When HfW2Si6 [C222] is calculated with MS1, the unit cell volume is 253.7 Å³, the number of formula units Z is 2 and the volume per atom is 14.09 Å³.

When vanadium hemicarbide (V₂C) [I4/mcm] is calculated with PBEsol, the unit cell volume is 115.2 Å³ and the number of atoms in the cell is 12.

We ran SG4 on AuPtTi [P4/nmm] and found that its unit cell volume (Z = 2) is 94.82 Å³ and its volume per atom is 15.80 Å³.

When MnAcN₂ [Pmmn] is calculated with r²SCAN, the unit cell volume is 116.5 Å³ and the number of formula units Z is 2.

We ran r²SCAN on WIrO₆ [P2₁/c] and found that its unit cell volume is 204.8 Å³ and its number of atoms in the cell is 16.

When GeSbSe [Pnna] is calculated with r2SCAN+rVV10, the unit cell volume is 712.1 Å³ and the number of atoms in the cell is 24.

We ran r²SCAN on Fe₄TiSc [F-43m] (remark: doubtful) and found that its unit cell volume (24 atoms) is 335.5 Å³ and its volume per atom is 13.98 Å³.

We ran r²SCAN on Pd₈Rh₉Mn₄Mg₁₂Ca₂ [P-3m1] and found that its unit cell volume (Z = 1) is 568.8 Å³.

When Pt₂Ti₄Si₃Ge [Amm2] is calculated with N12, the unit cell volume is 292.6 Å³ and the number of formula units Z is 2.

We ran PBE on D022 titanium trialuminide [I4/mmm] and found that its unit cell volume (8 atoms) is 127.4 Å³ and its volume per atom is 15.93 Å³.

We ran PBEsol on LaCd2SiN [Cmcm] and found that its unit cell volume is 385.0 Å³ and its number of atoms in the cell is 20.

We ran LDA on Ca2PdInN [P4/mmm] and found that its unit cell volume is 93.13 Å³, its number of formula units Z is 1 and its volume per atom is 18.63 Å³.

When SrCdHf7O16 [R3] is calculated with r²SCAN, the unit cell volume (hexagonal axes, Z = 3) is 926.2 Å³ and the volume per atom is 12.35 Å³.

When WHf₂C₂N [Imm2] is calculated with r2SCAN+SOC, the unit cell volume (12 atoms) is 137.9 Å³.

We ran PBEsol on Sc3C2F [P-3m1] and found that its unit cell volume (6 atoms) is 77.36 Å³ and its volume per atom is 12.89 Å³.

We ran r2SCAN+rVV10 on Cu₂SeO₆ [P-1] and found that its unit cell volume is 895.7 Å³ and its number of formula units Z is 8.

We ran PBEsol on Nowotny–Juza lithium zinc arsenide and found that its unit cell volume is 203.5 Å³ and its number of formula units Z is 4.

We ran HSE06 on Hg3BeSe4 [I-42m] and found that its unit cell volume is 410.9 Å³ and its number of formula units Z is 2.

We ran r2SCAN+rVV10 on PtNi₂F₈ [C2/m] (remark: not the ground state) and found that its unit cell volume is 253.0 Å³ and its number of atoms in the cell is 22.

When Ti₂BC [Cmcm] is calculated with r²SCAN, the unit cell volume (16 atoms) is 168.5 Å³.

We ran LDA on SnNi₂Sc₂ [P4/mbm] and found that its unit cell volume is 158.7 Å³, its number of formula units Z is 2 and its volume per atom is 15.87 Å³.

When zinc silicon diphosphide (ZnSiP₂) [Pna2₁] is calculated with HSE06, the unit cell volume (Z = 12) is 916.8 Å³.

We ran r2SCAN+D3(BJ)-ATM on Zr₄TeSe₃ [I4mm] and found that its unit cell volume is 353.7 Å³, its number of formula units Z is 2 and its volume per atom is 22.11 Å³.

We ran r²SCAN on Fe₄SrSi₂P₂ [P4/nmm] and found that its unit cell volume is 1025 Å³, its number of atoms in the cell is 72 and its volume per atom is 14.24 Å³.

When Mo₂VS₅Se [P3m1] is calculated with r2SCAN+D3(BJ), the unit cell volume is 162.6 Å³ and the number of formula units Z is 1.

We ran r²SCAN on Mg₃Ag₂Li₃Na₄Te₈ [P1] and found that its unit cell volume is 558.4 Å³ and its number of atoms in the cell is 20.

We ran PBEsol on In [I4/mmm] and found that its unit cell volume is 51.04 Å³ and its number of atoms in the cell is 2.

We ran r²SCAN on Mg2Ti2C [R-3m] and found that its unit cell volume (hexagonal axes) is 250.2 Å³ and its number of formula units Z is 3.

When Cr4AlGa [P4/nmm] is calculated with r²SCAN (remark: doubtful: the cells may be in different spin or electronic states, so their differences needn't come from the stated change), the unit cell volume is 147.6 Å³ and the number of formula units Z is 2.

When In₃Pd₂ [P-3m1] is calculated with WC, the unit cell volume is 100.1 Å³, the number of atoms in the cell is 5 and the volume per atom is 20.03 Å³.

When NiAs-type aluminum monophosphide [P6₃/mmc] is calculated with OFR2, the unit cell volume (Z = 2) is 63.93 Å³.

We ran PBEsol on L12 Ir₃Sc and found that its unit cell volume (4 atoms) is 59.14 Å³.